Crystal	Space group	Method	DOS at the Fermi level [per eV per atom]
orthorhombic La$_{2}$MgZn$_{2}$	Cmmm, #65	r2SCAN	0.98